{"formula": "Ag3O4V", "sg": "I-42m", "xc": "M06-2X", "computed E_gap [eV]": 5.08}
{"formula": "Al3Ba3Ga2", "sg": "Cmcm", "xc": "DFT (r2SCAN)", "nearest-neighbour Ga–Al distance [Å]": 2.64, "nearest-neighbour Ba–Ga distance [Å]": 3.43}
{"formula": "MnPdSi", "sg": "Pnma", "xc": "DFT (r2SCAN)", "computed E_gap [eV]": 0.00}
{"formula": "CoCu3Al4", "sg": "P4/mmm", "case": "Zn substituting for Al (next to 6 Al and 8 Cu), 1 in 16", "xc": "PBEsol+DMFT", "largest local d moment surviving at long times in the paramagnet [μB]": 0.283, "maximum instantaneous local moment of a d shell [μB]": 1.320}